Computed values

KBaSb2O6 (Fm-3m); r2SCAN meta-GGA; unit cell volume (Z = 4) 555.2 Å³